K2VP2S7 [C2/m] by r2SCAN+rVV10 => energy above the convex hull 0.0 meV atom⁻¹, energy of cohesion 3.88 eV/atom, crystal density 2.37 g/cm³
CsLi$_2$(SH)$_3$ [P2$_1$/m] by r2SCAN meta-GGA => energy above the convex hull 0.0 meV atom⁻¹, energy of cohesion 3.08 eV/atom, crystal density 2.31 g/cm³
C$_{32}$H$_{36}$Cl$_2$N$_4$O$_4$Ru [P$\bar{1}$] by r2SCAN+rVV10 => energy above the convex hull 177 meV atom⁻¹, energy of cohesion 4.88 eV/atom, crystal density 1.61 g/cm³
Aurivillius-phase PbBi$_2$Nb$_2$O$_9$ [Cmc2$_1$] by r2SCAN meta-GGA => energy above the convex hull 0.0 meV atom⁻¹, energy of cohesion 5.43 eV/atom, crystal density 8.04 g/cm³, formation energy with SOC -2.069 eV/atom
C$_2$H$_{12}$N$_2$O$_{16}$S$_3$U$_2$ [P1] by r2SCAN+rVV10 => energy above the convex hull 64 meV atom⁻¹, energy of cohesion 4.67 eV/atom, crystal density 3.73 g/cm³, formation energy with SOC -1.434 eV/atom
KNBr [C2/m] by r2SCAN+rVV10 => energy above the convex hull 53 meV atom⁻¹, energy of cohesion 3.68 eV/atom, crystal density 2.39 g/cm³
RbKTl$_2$O$_2$ [Cm] by r2SCAN meta-GGA => energy above the convex hull 4 meV atom⁻¹, energy of cohesion 2.99 eV/atom, crystal density 6.33 g/cm³, formation energy with SOC -1.064 eV/atom
C$_2$H$_2$F$_3$KO$_4$S [P2$_1$/c] by r2SCAN+rVV10 => energy above the convex hull 221 meV atom⁻¹, energy of cohesion 4.38 eV/atom, crystal density 2.11 g/cm³